r2SCAN predicts that Sn on AlN(000-1) has an interface energy per unit area of 1.85 J/m^2. PBEsol gives Ti5Co (space group Cmmm) a ΔH_f of -0.12 eV atom⁻¹. r2SCAN+rVV10 gives HgSiAsH (space group P3m1, #156) an energy above the convex hull of 83 meV/atom, a cohesive energy E_c of 2.71 eV atom⁻¹, a density of 5.64 g/cm3 and a formation energy E_f calculated with spin–orbit coupling (SOC) of 0.045 eV atom⁻¹. r2SCAN predicts that the (001) surface of KAuS3 (space group C2/c) (13.8 Å film) has a CBM depth below vacuum of 3.01 eV. r2SCAN gives SrCuN (space group C2/c) a ΔH_f of -0.55 eV atom⁻¹. HSE06 gives the N_i defect in amorphous La2Si2O7 (mean over sites) (remark: this method failed its lab check; a learned potential made the glass) a trap level E_t − E_v (2-/3-) of 2.74 eV, a trap depth E_c − E_t (2-/3-) of 3.09 eV, a trap level E_t − E_v (+/-) of 2.86 eV, a trap depth E_c − E_t (+/-) of 2.97 eV, a trap level E_t − E_v (0/2-) of 3.43 eV and a trap depth E_c − E_t (0/2-) of 2.40 eV. PBEsol predicts that monoclinic Cu6Sn5 has a plasma energy ħω_p of 5.9 eV, a v_F,rms of 0.84 ×10⁶ m/s, a logarithmic moment ω_ln of the Eliashberg function of 11 meV, a coupling-weighted RMS phonon energy of 14 meV, a λ⟨ω²⟩ of 59 meV² and a phonon energy at 50% of the integrated e-ph coupling strength λ of 12 meV. r2SCAN+rVV10 gives Ba6IrPd (space group C2/m, #12) a calculated energy band gap of an isolated layer of 0.00 eV. r2SCAN gives the 121Sb Mössbauer spectrum of Sr2MgPt4Sb3 (space group P-4m2) a ⟨δ⟩ relative to InSb of 1.77 mm/s. r2SCAN predicts that Ta6W5Ir (space group Immm, #71) has a calculated bandgap of 0.00 eV. r2SCAN gives Sr2Bi2O5 (space group Pnma, #62) an energy spacing of the two uppermost valence bands of 0.00 eV. PBEsol predicts that Rb2AuAgS2 (space group C2/m, #12) has a ΔH_f of -0.69 eV atom⁻¹.